Computed values

When LiNbPt2 (space group P4/mmm, #123) is calculated with SCAN+rVV10, the cell volume V (Z = 1) is 55.47 Å³ and the volume per atom is 13.87 Å³. When Pt2IrAg (space group C2/m, #12) is calculated with SevenNet-l3i5 (machine-learned potential), the cell volume is 127.1 Å³ and the number of formula units Z is 2. We ran DFT-r2SCAN on pyrochlore Tl2Pt2O7 and found that its unit-cell volume is 1058 Å³ and its number of atoms in the cell is 88. We ran DFT-PBEsol on MgSnPAs (space group R3m, #160) and found that its volume of the conventional unit cell (hexagonal axes) is 314.5 Å³ and its number of formula units Z is 3. When InAl5P6 (space group Cm, #8) is calculated with GFN1-xTB (tight binding), the volume of the conventional unit cell is 536.1 Å³ and the number of atoms in the cell is 24. When MgNiAl2 (space group Cmcm, #63) is calculated with DFT-PBE, the cell volume (16 atoms) is 254.6 Å³ and the volume per atom is 15.91 Å³. We ran DFT-PBEsol on TaVB3 (space group Cmcm, #63) and found that its volume of the unit cell (Z = 4) is 180.1 Å³ and its volume per atom is 9.007 Å³. We ran r2SCAN+D3(BJ)-ATM on Rb2TlNO4 (space group Imm2, #44) and found that its conventional cell volume (Z = 2) is 277.5 Å³. When trigonal Se is calculated with PBE+D3(BJ), the cell volume (3 atoms) is 73.30 Å³. We ran r2SCAN+D3(BJ) on BaAs2 (space group P6/mmm) and found that its unit cell volume (3 atoms) is 85.05 Å³ and its volume per atom is 28.35 Å³. When YGaScN3 (space group Cm, #8) is calculated with PET-OMAD-S (machine-learned potential), the volume of the unit cell (24 atoms) is 338.1 Å³. We ran DFT-r2SCAN on RbZn2Cl5 (space group P31m, #157) and found that its cell volume V (Z = 1) is 220.0 Å³. When LaNiSb (space group P6_3/mmc, #194) is calculated with DFT-PBEsol, the volume of the unit cell (6 atoms) is 137.6 Å³. When NbRu2Cu (space group Fm-3m) is calculated with AM05+SOC, the unit-cell volume is 221.8 Å³ and the number of atoms in the cell is 16. When Ti3O5 (space group C2/m, #12) is calculated with r2SCAN+rVV10, the cell volume is 344.0 Å³ and the number of formula units Z is 4. We ran r2SCAN+D3(BJ) on HfTi3N4 (space group I4/mmm) and found that its volume of the conventional unit cell (16 atoms) is 159.7 Å³. When HoTlSe2 (space group R-3m, #166) is calculated with DFT-PBEsol, the volume of the conventional unit cell (hexagonal axes) is 330.1 Å³, the number of atoms in the cell is 12 and the volume per atom is 27.51 Å³. When Zr2Ni2In (space group P4/mbm) is calculated with DFT-PBE, the volume of the unit cell is 173.5 Å³ and the number of atoms in the cell is 10. We ran rev-vdW-DF2 on Ni2SbTe2 (space group P6_3/mmc, #194) and found that its unit cell volume is 208.6 Å³ and its number of atoms in the cell is 10. We ran DFT-r2SCAN on Mn (space group I-43m, #217) and found that its unit cell volume is 829.4 Å³ and its number of atoms in the cell is 58. We ran PBE+D3(BJ) on Ba2CdSnH8 (space group P4mm, #99) and found that its unit cell volume is 174.3 Å³ and its number of formula units Z is 1. We ran r2SCAN+rVV10 on (NH4)2TeBr6 (space group Fm-3m) and found that its cell volume V is 1203 Å³, its number of formula units Z is 4 and its volume per atom is 17.69 Å³. We ran PET-OMat-S (machine-learned potential) on LuPt5 (space group P6/mmm, #191) and found that its conventional cell volume is 109.0 Å³, its number of formula units Z is 1 and its volume per atom is 18.16 Å³. We ran MS2 on LuSc3N4 (space group P-6m2, #187) and found that its unit cell volume is 112.3 Å³ and its number of atoms in the cell is 8. We ran r2SCAN+rVV10 on AgGaSnO2 (space group P1, #1) and found that its conventional cell volume is 867.0 Å³ and its number of formula units Z is 12. When LaCuOS (space group Cmme) is calculated with vdW-DF2, the conventional cell volume (Z = 4) is 317.5 Å³ and the volume per atom is 19.84 Å³. When AgIn2 (space group P6/mmm) is calculated with PET-OMAD-S (machine-learned potential), the volume of the unit cell is 67.16 Å³ and the number of formula units Z is 1. We ran optB88-vdW on InAl3P2Bi2 (space group Amm2, #38) and found that its cell volume V is 450.2 Å³ and its number of formula units Z is 2. When PdCo3 (space group P4/mmm, #123) is calculated with PW91, the conventional cell volume (Z = 1) is 48.42 Å³. We ran r2SCAN+rVV10 on NaNbOF4 (space group C2, #5) and found that its unit cell volume is 203.8 Å³ and its number of atoms in the cell is 14. When TaNb3Mo3Pt (space group Pmmm, #47) is calculated with DFT-r2SCAN, the unit cell volume is 133.4 Å³ and the number of formula units Z is 1. We ran EAM (force field) on CoCu (space group Cmme) and found that its cell volume V is 94.00 Å³ and its number of formula units Z is 4.